Q: What does r2SCAN give for π-ErBO3 (temperature: 600 K)?
A: The lattice thermal conductivity within one 100 nm grain (a) is 2.1 W/(m K), the lattice thermal conductivity within one 100 nm grain (b) is 2.0 W/(m K) and the lattice thermal conductivity within one 100 nm grain (c) is 2.7 W/(m K).

Task: estimate the r2SCAN result for hexagonal Sr2Rh12Si7 (strontium rhodium silicide) [P-6, no. 174].
Answer: formation energy -0.88 eV/atom

Q: What does r²SCAN+rVV10 give for monoclinic C3H9BF3P [P21/m, no. 11]?
A: The mean electron effective mass is 1.60 m_e.

Q: What does r2SCAN give for trigonal Cd4Sn2SeTe5 [P3m1, no. 156]?
A: The density of states within about 0.4 eV of the Fermi level is 0.156 states/eV per atom.